r2SCAN predicts that orthorhombic ZnRh<sub>3</sub>Mn<sub>2</sub> (space group Cmmm) has an electric field gradient V<sub>zz</sub> at Zn of -0.19 ×10²¹ V/m², an asymmetry parameter η of the Zn EFG tensor of 0.43, an abs(C<sub>Q</sub>) for Zn of 0.575 MHz and a highest NQR transition frequency for Zn of 0.167 MHz.
r2SCAN predicts that orthorhombic Ir<sub>2</sub>MoSi<sub>3</sub> (space group Pmc2<sub>1</sub>) has an electric field gradient V<sub>zz</sub> at Mo of -1.88 ×10²¹ V/m², an abs(C<sub>Q</sub>) for Mo of 1.00 MHz and a highest NQR transition frequency for Mo of 0.272 MHz.
r2SCAN+rVV10 gives orthorhombic InRbCs<sub>2</sub>P<sub>2</sub> (space group Ibam) an electric field gradient V<sub>zz</sub> at Cs of -10.6 ×10²¹ V/m², an asymmetry parameter η of the Cs EFG tensor of 0.72, an abs(C<sub>Q</sub>) for Cs of 0.877 MHz, a highest NQR transition frequency for Cs of 0.178 MHz, an electric field gradient V<sub>zz</sub> at Rb of -9.43 ×10²¹ V/m² and an asymmetry parameter η of the Rb EFG tensor of 0.26.
r2SCAN predicts that orthorhombic Pt<sub>3</sub>Pd<sub>4</sub>Fe (space group Pmmn) has an electric field gradient V<sub>zz</sub> at Fe of 0.50 ×10²¹ V/m².